| Formula | Space group | Functional | Remark | Result |
|---|---|---|---|---|
| rhombohedral Sc2NaAsO6 | R3, no. 146 | SevenNet-0 (machine-learned potential) | - | volume of the unit cell (hexagonal axes) 351.1 Å³; number of atoms in the cell 30 |
| tetragonal Al2Ru2Sc | P4/mbm, no. 127 | DFT (r2SCAN) | - | conventional cell volume 153.0 Å³; number of atoms in the cell 10 |
| defect chalcopyrite Al2HgSe4 | - | DFT (r2SCAN) | - | cell volume V 365.3 Å³; number of atoms in the cell 14; volume per atom 26.09 Å³ |
| orthorhombic IrRuSc2 | Cmmm, no. 65 | DFT-PBEsol | doubtful: it relaxed to a cell whose proportions differ from the given one's by over 8% | cell volume V (Z = 2) 127.9 Å³ |
| HgAl2Se2 | C2/m | SevenNet-0 (machine-learned potential) | doubtful: it relaxed to a cell whose proportions differ from the given one's by over 8% | cell volume V (10 atoms) 310.2 Å³; volume per atom 31.02 Å³ |
| trigonal AlIn3N3P | P3m1, no. 156 | DFT (r2SCAN) | - | volume of the unit cell 132.8 Å³; number of formula units Z 1; volume per atom 16.61 Å³ |
| pyrite-type RuTe2 | - | DFT (r2SCAN) | - | unit cell volume 266.8 Å³; number of formula units Z 4 |
| HfTiS4 | C2/m | r2SCAN+rVV10 | - | conventional cell volume 250.3 Å³; number of atoms in the cell 12; volume per atom 20.86 Å³ |
| SnGeO4 | I-4m2 | OFR2 | - | unit cell volume (12 atoms) 145.6 Å³; volume per atom 12.13 Å³ |
| trigonal NbGe7C8 | P3m1, no. 156 | DFT-PBEsol | - | cell volume V (Z = 1) 194.5 Å³ |
| tetragonal Zr2CO | P4/mmm, no. 123 | DFT (r2SCAN) | - | unit cell volume 50.01 Å³; number of formula units Z 1 |
| rhombohedral Ti2CSn | R-3m, no. 166 | vdW-DF2 | - | conventional cell volume (hexagonal axes, Z = 3) 195.1 Å³ |
| TiWCP | R3m | DFT (r2SCAN) | - | unit cell volume (hexagonal axes, 12 atoms) 152.8 Å³ |
| USb | Fm-3m | DFT (r2SCAN) | - | unit cell volume (8 atoms) 258.7 Å³ |
| rhombohedral CdPbS2 | R-3m, no. 166 | PBE+D3 | - | unit-cell volume (hexagonal axes, 12 atoms) 280.4 Å³ |
| rhombohedral SnInBr3 | R3c, no. 161 | r2SCAN+rVV10 | - | cell volume V (hexagonal axes) 1013 Å³; number of formula units Z 6 |
| orthorhombic B3P2N | Cmc21, no. 36 | r2SCAN+D4 | - | conventional cell volume (Z = 4) 227.5 Å³; volume per atom 9.479 Å³ |
| orthorhombic AuAg5Mg2 | Pbam, no. 55 | DFT (r2SCAN) | - | unit-cell volume (16 atoms) 278.7 Å³ |
| SrCaTa2Nb2O12 | P21 | r2SCANh | - | unit cell volume 458.6 Å³; number of formula units Z 2 |
| cubic ZnAg2Hf | Fm-3m, no. 225 | SCAN | - | unit-cell volume (Z = 4) 271.4 Å³ |
| rhombohedral KHV2O6 | R3, no. 146 | DFT-PBEsol | - | unit cell volume (hexagonal axes) 371.4 Å³; number of formula units Z 3 |
| Bi2GaO5 | C2/c | DFT (r2SCAN) | - | volume of the conventional unit cell (Z = 8) 991.4 Å³ |
| orthorhombic AsTaSe4 | Cmmm, no. 65 | DFT-PBEsol | - | unit cell volume (Z = 2) 288.6 Å³; volume per atom 24.05 Å³ |
| trigonal HfNiS2 | P-3m1, no. 164 | r2SCAN+rVV10 | - | unit cell volume 136.2 Å³; number of atoms in the cell 8; volume per atom 17.02 Å³ |
| Sc2SnSb | Cmcm | r2SCAN-L | - | unit cell volume 393.6 Å³; number of atoms in the cell 16 |
| monoclinic PdNa2O2 | C2/m, no. 12 | r2SCAN+rVV10 | - | volume of the conventional unit cell 126.8 Å³; number of formula units Z 2; volume per atom 12.68 Å³ |
| monoclinic Mo2Sr2CP2 | C2/m, no. 12 | DFT (r2SCAN) | - | volume of the conventional unit cell 282.1 Å³; number of formula units Z 2 |
| SrCaMgAsSb | Cmc21 | hybrid DFT (HSE06) | - | unit cell volume (Z = 4) 592.6 Å³; volume per atom 29.63 Å³ |
| Au3P3H4 | I212121 | DFT (r2SCAN) | - | unit cell volume 731.6 Å³; number of formula units Z 4; volume per atom 18.29 Å³ |
| BaV2O5(SeO3) | Pnma | LAK | - | volume of the conventional unit cell (Z = 4) 690.2 Å³; volume per atom 14.38 Å³ |
| La2FeRhTe6 | P21/m | r2SCAN+rVV10 | - | volume of the unit cell (Z = 2) 543.8 Å³ |
| Na3TaS4 | P-43m | SOGGA | - | conventional cell volume (Z = 1) 322.9 Å³ |